r2SCAN run on CuHg2GaS4 (I-4) finished: mean phonon frequency (Cu) = 115 cm-1, mean phonon frequency (Hg) = 56 cm-1, mean phonon frequency (Ga) = 177 cm-1, mean phonon frequency (S) = 257 cm-1
r2SCAN run on SrAl2C2 (P-3m1, #164) finished: mean phonon frequency (Sr) = 141 cm-1, mean phonon frequency (Al) = 363 cm-1, mean phonon frequency (C) = 516 cm-1
r2SCAN run on apatite-type strontium chlorovanadate finished: mean phonon frequency (Sr) = 128 cm-1, mean phonon frequency (V) = 427 cm-1, mean phonon frequency (O) = 416 cm-1, mean phonon frequency (Cl) = 145 cm-1